Simulation summary

body-centered cubic Mo(110)/tetragonal ScVO4(110) contact by r2SCAN+rVV10 with HSE06 band edges (remark: this method failed a lab check: a barrier's change between two metals on one substrate) -> Schottky barrier to the conduction band 0.484 eV, Schottky barrier to the valence band 3.66 eV
orthorhombic Sn3Ga2La3 in Cmcm by r2SCAN -> CIELAB lightness 78, redness (a*) 0.00, colour coordinate b* 3, chroma (C*ab) 3
rhombohedral Pb4CmF11 in R3m by r2SCAN -> hull distance 33 meV per atom, E_coh per atom 4.50 eV atom⁻¹, mass per unit volume 8.41 g/cm^3, total magnetization 7 μB per formula unit, formation energy with SOC -2.848 eV atom⁻¹
tetragonal SnInAu4Sb2 in I4/mmm by r2SCAN -> E_form -0.09 eV atom⁻¹
monoclinic C10H12IN3O6S in P2_1/m by r2SCAN+rVV10 -> splitting of the top two valence bands 0.01 eV
USb2O6 in C2/m, (11-1) surface, ending in 2 O over O, from the bulk band edges by r2SCAN+rVV10 -> surface electron affinity 4.86 eV
Pm-3m Ti3AlC(100) on Fd-3m CoCr2O4(100) by r2SCAN+rVV10 with HSE06 band edges (remark: this method failed a lab check: a barrier's change between two metals on one substrate) -> Schottky barrier to the conduction band 1.58 eV, Schottky barrier to the valence band 2.27 eV
triclinic WCaON2 in P1, free carriers (electrons) by r2SCAN+SOC (remark: The undoped crystal's own electrons and holes change the coefficient by 10 μV/K or more up to 10¹⁸ per cm³ at 900 K, and the second set's often at heavier doping and lower temperature too. Those values hang on the gap, and on giving electrons and holes the same relaxation time. r2SCAN usually makes a gap too narrow. HSE06 gives these bands a gap of 1.62 eV) -> S (300 K, doping 1e+18 cm⁻³) -530 uV/K, S (300 K, doping 1e+19 cm⁻³) -335 uV/K, S (300 K, doping 1e+20 cm⁻³) -163 uV/K, S (300 K, doping 1e+21 cm⁻³) -45 uV/K
trigonal Ba2H3Br in P-3m1 by r2SCAN -> sum of the 0 K compliance matrix elements S11 and S12 14.3 1/TPa, compliance coefficient S13 (0 K) -4.55 1/TPa, compliance coefficient S33 (0 K) 23.7 1/TPa
orthorhombic InScS3(010) in Cmc2_1, S-terminated, with InS beneath by r2SCAN+rVV10 -> γ_surf 0.15 J/m^2
cubic GaFeMnNb in F-43m by r2SCAN -> magnetization 1.02 T, spin polarization at the Fermi level 13 %
orthorhombic SnPd3O6 in Cmmm by r2SCAN -> D(EF) with spin-orbit interaction 0.34 per eV per atom
monoclinic BiLa4Sb2As in P2/m by r2SCAN+rVV10 -> CIELAB lightness 66, redness (a*) 0.00, colour coordinate b* -4, chroma (C*ab) 4
Y0.75La2.25Ru in Pnma, disordered solid solution by r2SCAN -> E_form -0.25 eV atom⁻¹
orthorhombic Sn3Ag2Sr3 in Cmcm by r2SCAN -> calculated E_gap with SO coupling 0.00 eV
tetragonal CdMg4S5 in I-4m2, Mg_i, at the chemical potential limit most favorable to the defect by r2SCAN with HSE06 band edges (remark: further charges may be stable) -> energy of defect formation with the Fermi level at the gap centre 1.42 eV
TbAuGe in P63mc, electrons by r2SCAN+SOC (remark: The undoped crystal's own electrons and holes change the coefficient by 10 μV/K or more up to 10²¹ per cm³ at 300 K, up to 10²¹ at 600 K and up to 10²¹ at 900 K, and the second set's often at heavier doping and lower temperature too. Those values hang on the overlap, and on giving electrons and holes the same relaxation time. r2SCAN can close a real gap. In the DFT code and without spin-orbit coupling, HSE06 gives these bands no gap) -> maximum S²σ/τ at 300 K 20 ×10¹⁰ W/(m K² s), maximum S²σ/τ at 600 K 32 ×10¹⁰ W/(m K² s), maximum S²σ/τ at 900 K 30 ×10¹⁰ W/(m K² s)
monoclinic NiCoIr2Al3Sc in Cm by HSE06 -> calculated band gap Eg 0.00 eV
CaYRu2In4 in Amm2 by r2SCAN -> product of resistivity and electron mean free path along the least favourable axis 34.0 ×10⁻¹⁶ Ω m², current spin polarization 18 %
triclinic WZn2MnO6 in P1, magnetic ordering: UUD by PBEsol -> mean NN distance 1.926 Å
orthorhombic Al3La2Ge in Pmm2 by r2SCAN -> Drude plasma frequency 3.17 eV, square root of the mean-square Fermi velocity 4.91 ×10⁵ m/s, resistivity–mean free path product (ρλ) 25.3 ×10⁻¹⁶ Ω m², min. plasma freq. 2.79 eV, maximum plasma energy ħω_p 3.57 eV, ρλ product along the best axis 19.5 ×10⁻¹⁶ Ω m²
orthorhombic FeNb8 in Fmmm by r2SCAN -> maximum local magnetic moment 2.21 μ_B, magnetization 0.00 T, spin polarization ratio at the Fermi energy (absolute value) 0.00 %, min(E_non-FM) − EFM -22 meV per magnetic atom
rhombohedral Au3AgS2 in R-3m, p-type carriers by HSE06+SOC -> S (300 K, doping 1e+18 cm⁻³) 419 uV/K, S (300 K, doping 1e+19 cm⁻³) 240 uV/K, S (300 K, doping 1e+20 cm⁻³) 136 uV/K, S (300 K, doping 1e+21 cm⁻³) 87 uV/K
L21 InPd2Gd, (001) biaxial strain, ε = +2% by r2SCAN -> lowest ω_opt(Γ) (< 0 if imaginary) 63.13 cm⁻¹